Simulation summary

[r2SCAN] orthorhombic PdZnAl3 in Cmce: hull distance = 110 meV/atom, cohesion energy = 3.57 eV atom⁻¹, N(E_F) = 0.26 per eV per atom, Sommerfeld constant without mass enhancement = 3.10 mJ/(mol K²), density ρ = 5.27 g/cm^3
[r2SCAN] rhombohedral Sn4P3 in R-3m: hull distance = 35 meV/atom, cohesion energy = 3.32 eV atom⁻¹, N(E_F) = 0.24 per eV per atom, Sommerfeld constant without mass enhancement = 3.92 mJ/(mol K²), density ρ = 5.78 g/cm^3, DFT+SOC formation energy = -0.003 eV atom⁻¹ [experiment: density = 5.87 g/cm³ (As3Sn4 type, X-ray diffraction)]
[r2SCAN] BaAgZn2 in R3m: hull distance = 55 meV/atom, cohesion energy = 2.18 eV atom⁻¹, N(E_F) = 0.52 per eV per atom, Sommerfeld constant without mass enhancement = 4.88 mJ/(mol K²), density ρ = 6.09 g/cm^3
[r2SCAN] Pd3BiSb in C2/m: hull distance = 83 meV/atom, cohesion energy = 3.73 eV atom⁻¹, N(E_F) = 0.40 per eV per atom, Sommerfeld constant without mass enhancement = 4.70 mJ/(mol K²), density ρ = 11.02 g/cm^3, DFT+SOC formation energy = -0.272 eV atom⁻¹
[r2SCAN] orthorhombic Ti5Pd6Cu in Immm: hull distance = 45 meV/atom, cohesion energy = 4.84 eV atom⁻¹, N(E_F) = 0.74 per eV per atom, Sommerfeld constant without mass enhancement = 20.9 mJ/(mol K²), density ρ = 8.68 g/cm^3
[r2SCAN] orthorhombic TaVCo in Amm2: hull distance = 29 meV/atom, cohesion energy = 5.95 eV atom⁻¹, N(E_F) = 0.87 per eV per atom, Sommerfeld constant without mass enhancement = 6.15 mJ/(mol K²), density ρ = 11.68 g/cm^3, DFT+SOC formation energy = -0.166 eV atom⁻¹
[r2SCAN] monoclinic ordered TiGe0.25Si0.75 in P21/m: hull distance = 14 meV/atom, cohesion energy = 5.33 eV atom⁻¹, N(E_F) = 0.23 per eV per atom, Sommerfeld constant without mass enhancement = 1.08 mJ/(mol K²), density ρ = 4.81 g/cm^3
[r2SCAN] orthorhombic Ti2PdZn3 in Cmmm: hull distance = 65 meV/atom, cohesion energy = 3.32 eV atom⁻¹, N(E_F) = 0.42 per eV per atom, Sommerfeld constant without mass enhancement = 5.94 mJ/(mol K²), density ρ = 7.40 g/cm^3
[r2SCAN+U] orthorhombic NiRhO4 in Cmmm: hull distance = 90 meV/atom, N(E_F) = 0.43 per eV per atom, Sommerfeld constant without mass enhancement = 6.12 mJ/(mol K²), density ρ = 6.32 g/cm^3
[r2SCAN] Ba2Mn3As2O2 in I4/mmm: hull distance = 0.0 meV/atom, cohesion energy = 4.44 eV atom⁻¹, N(E_F) = 0.21 per eV per atom, Sommerfeld constant without mass enhancement = 4.32 mJ/(mol K²), density ρ = 5.82 g/cm^3
[r2SCAN+rVV10] La6GeSb2 in Amm2: hull distance = 14 meV/atom, cohesion energy = 4.86 eV atom⁻¹, N(E_F) = 0.49 per eV per atom, Sommerfeld constant without mass enhancement = 10.26 mJ/(mol K²), density ρ = 6.63 g/cm^3, DFT+SOC formation energy = -0.972 eV atom⁻¹
[r2SCAN] rhombohedral Rh2Zn5 in R-3m: hull distance = 49 meV/atom, cohesion energy = 2.97 eV atom⁻¹, N(E_F) = 0.20 per eV per atom, Sommerfeld constant without mass enhancement = 3.36 mJ/(mol K²), density ρ = 9.23 g/cm^3